Simulation summary

Task: estimate the r2SCAN meta-GGA result for CsSb2F7 (C2/c).
Answer: elastic stiffness C46 0.9 GPa

Q: What does r2SCAN meta-GGA give for MnCrYSi2 (I-4m2)?
A: The unscreened Drude plasma energy is 2.26 eV, the smallest eigenvalue of the unscreened plasma frequency tensor is 2.20 eV, the energy of the lowest plasmon mode is 16.70 eV, the solar absorptance αs (opaque) is 52 %, the luminous transmittance T_lum for a 10 nm thin film is 23 % and the bandwidth of hyperbolic dispersion is 0.00 eV.

Task: estimate the r2SCAN meta-GGA result for In3Cd3As2PSe3 (P3m1).
Answer: theoretical density 5.40 g/cm^3, ΔE vs. competing phases 18 meV/atom and cohesive energy (E_coh) 2.82 eV per atom

Task: estimate the r2SCAN+rVV10 shifted to the HSE06 gap result for UY2Sr3P6 (C2/m).
Answer: long-wavelength refractive index 3.28, ion-clamped dielectric constant 10.8, refractive index at 589 nm 3.81, birefringence in the long-wavelength limit 0.226, birefringence at 589 nm 0.484 and energy at which direct absorption first reaches 1 per micrometre 1.46 eV

Q: What does r2SCAN meta-GGA give for BaLaZrN3 (P21/m)?
A: The conduction-band effective mass is 0.91 mₑ.

Q: What does r2SCAN meta-GGA give for RhLa2N3 (Immm)?
A: The orbital-resolved DOS at EF for La 5d (eV⁻¹ per La atom) is 0.073, the orbital-resolved DOS at EF for La 4f (eV⁻¹ per La atom) is 0.060, the orbital-resolved DOS at EF for Rh 4d (eV⁻¹ per Rh atom) is 0.59 and the orbital-resolved DOS at EF for N 2p (eV⁻¹ per N atom) is 0.40.

Task: estimate the HSE06 hybrid DFT result for Mg8SSe7 (P3m1) (biaxial ε∥ = -4.5%, (0001) plane).
Answer: out-of-plane strain ε⊥ for the (0001) orientation 3.980 %

Task: estimate the rev-vdW-DF2 result for antifluorite dilithium telluride (Fm-3m) (-1.5% (001) biaxial strain, out-of-plane dimension fixed) (remark: without LO-TO splitting).
Answer: maximum zone-center phonon frequency (no LO-TO splitting) 329 1/cm